When AgCu₂SbS₄ in I-42m is calculated with r²SCAN, the field gradient Vzz (Ag) is 3.21 ×10²¹ V/m², the field gradient's asymmetry (Ag) is 0.00, the field gradient Vzz (Cu) is -0.61 ×10²¹ V/m², the field gradient's asymmetry (Cu) is 0.00, the quadrupole coupling size (Cu) is 3.26 MHz and the highest NQR line (Cu) is 1.63 MHz.
When Ca₄AgZn₃ in R-3m is calculated with r²SCAN, the field gradient Vzz (Ag) is -0.50 ×10²¹ V/m² and the field gradient's asymmetry (Ag) is 0.00.
We ran r²SCAN on Rh₃IrZn in C2/m and found that its field gradient Vzz (Zn) is 2.85 ×10²¹ V/m², its field gradient's asymmetry (Zn) is 0.35, its quadrupole coupling size (Zn) is 8.42 MHz and its highest NQR line (Zn) is 2.47 MHz.
We ran r²SCAN on YF3 in P63/m and found that its field gradient Vzz (Y) is -2.29 ×10²¹ V/m², its field gradient's asymmetry (Y) is 0.00, its field gradient Vzz (F) is -3.42 ×10²¹ V/m² and its field gradient's asymmetry (F) is 0.36.
When RbNb(AsO₄)₂ in C2/m is calculated with r²SCAN, the field gradient Vzz (Rb) is -3.60 ×10²¹ V/m², the field gradient's asymmetry (Rb) is 0.57, the quadrupole coupling size (Rb) is 11.6 MHz, the highest NQR line (Rb) is 6.12 MHz, the field gradient Vzz (Nb) is 3.44 ×10²¹ V/m² and the field gradient's asymmetry (Nb) is 0.91.
We ran r²SCAN+U on CoIrAsO₆ in P-31c and found that its field gradient Vzz (Co) is 9.32 ×10²¹ V/m², its field gradient's asymmetry (Co) is 0.00, its quadrupole coupling size (Co) is 94.7 MHz, its highest NQR line (Co) is 20.3 MHz, its field gradient Vzz (As) is 2.73 ×10²¹ V/m² and its field gradient's asymmetry (As) is 0.00.
When CuIn₂SeS₃ in P1 is calculated with r²SCAN, the field gradient Vzz (Cu) is -6.14 ×10²¹ V/m², the field gradient's asymmetry (Cu) is 0.80, the quadrupole coupling size (Cu) is 32.7 MHz, the highest NQR line (Cu) is 18.0 MHz, the field gradient Vzz (Se) is -13.4 ×10²¹ V/m² and the field gradient's asymmetry (Se) is 0.29.
When SnVO₂ in C2/m is calculated with r²SCAN+U, the field gradient Vzz (Sn) is 17.9 ×10²¹ V/m², the field gradient's asymmetry (Sn) is 0.14, the field gradient Vzz (V) is -7.49 ×10²¹ V/m², the field gradient's asymmetry (V) is 0.55, the quadrupole coupling size (V) is 9.42 MHz and the highest NQR line (V) is 1.96 MHz.
When Ba2ScPd7P3 in I-4m2 is calculated with r²SCAN, the field gradient Vzz (Ba) is 8.35 ×10²¹ V/m², the field gradient's asymmetry (Ba) is 0.00, the quadrupole coupling size (Ba) is 47.6 MHz, the highest NQR line (Ba) is 23.8 MHz, the field gradient Vzz (Sc) is 0.74 ×10²¹ V/m² and the field gradient's asymmetry (Sc) is 0.00.
We ran r²SCAN+U on PbCuCo2F8 in Cmmm and found that its field gradient Vzz (Pb) is 14.7 ×10²¹ V/m², its field gradient's asymmetry (Pb) is 0.73, its field gradient Vzz (Cu) is -24.8 ×10²¹ V/m², its field gradient's asymmetry (Cu) is 0.07, its quadrupole coupling size (Cu) is 132 MHz and its highest NQR line (Cu) is 65.9 MHz.
We ran r²SCAN on LaRhAgSn2 in P4/nmm and found that its field gradient Vzz (Ag) is -2.61 ×10²¹ V/m² and its field gradient's asymmetry (Ag) is 0.00.
We ran r²SCAN+U+rVV10 on Cs₂CrI₄ in I4/mmm and found that its field gradient Vzz (Cs) is -0.40 ×10²¹ V/m², its field gradient's asymmetry (Cs) is 0.00, its quadrupole coupling size (Cs) is 0.033 MHz, its highest NQR line (Cs) is 0.007 MHz, its field gradient Vzz (Cr) is 2.42 ×10²¹ V/m² and its field gradient's asymmetry (Cr) is 0.00.
We ran r²SCAN on Sr₂Ir₃ZnGe₄ in P-4m2 and found that its field gradient Vzz (Sr) is 2.99 ×10²¹ V/m², its field gradient's asymmetry (Sr) is 0.64, its quadrupole coupling size (Sr) is 22.1 MHz, its highest NQR line (Sr) is 3.55 MHz, its field gradient Vzz (Zn) is 1.56 ×10²¹ V/m² and its field gradient's asymmetry (Zn) is 0.00.
When Ca₂Ga₃Si in Pmm2 is calculated with r²SCAN, the field gradient Vzz (Si) is 0.92 ×10²¹ V/m² and the field gradient's asymmetry (Si) is 0.35.
When CsRbK₂V₂O₇ in C2/m is calculated with r²SCAN, the field gradient Vzz (Cs) is 5.49 ×10²¹ V/m², the field gradient's asymmetry (Cs) is 0.67, the quadrupole coupling size (Cs) is 0.455 MHz, the highest NQR line (Cs) is 0.093 MHz, the field gradient Vzz (Rb) is 6.63 ×10²¹ V/m² and the field gradient's asymmetry (Rb) is 0.29.
We ran r²SCAN on Zr₂Mn₃Ga in P6₃/mmc and found that its field gradient Vzz (Zr) is -2.78 ×10²¹ V/m², its field gradient's asymmetry (Zr) is 0.24, its quadrupole coupling size (Zr) is 11.8 MHz, its highest NQR line (Zr) is 3.51 MHz, its field gradient Vzz (Mn) is -3.02 ×10²¹ V/m² and its field gradient's asymmetry (Mn) is 0.59.